Calculated properties

We ran strained cells' stresses (r2SCAN) on FeSi-type OsSi (P213) (temperature: 600, bands: hse06, carriers: holes, doping: 19) and found that its longitudinal modulus CL as entered in AMSET is 342 GPa.
When InSiTe3 (R-3) (temperature: 600, bands: hse06, carriers: electrons, doping: 19) is calculated with strained cells' stresses (r2SCAN+rVV10), the longitudinal modulus CL as entered in AMSET is 47 GPa.
When Ba2SnTe3 (C2/c) is calculated with strained cells' stresses (r2SCAN+rVV10), the longitudinal modulus CL as entered in AMSET is 52 GPa.
When OsSi2 (Cmce) (temperature: 900, bands: hse06, carriers: electrons, doping: 19) is calculated with strained cells' stresses (r2SCAN), the longitudinal modulus CL as entered in AMSET is 401 GPa.
We ran strained cells' stresses (r2SCAN+rVV10) on CuSbTe2 (Pnma) (temperature: 600, bands: hse06, carriers: electrons, doping: 19) and found that its longitudinal modulus CL as entered in AMSET is 70 GPa.
We ran strained cells' stresses (r2SCAN+rVV10) on Mg6As3P (P-3m1) (temperature: 900, bands: hse06, carriers: electrons, doping: 19) and found that its longitudinal modulus CL as entered in AMSET is 99 GPa.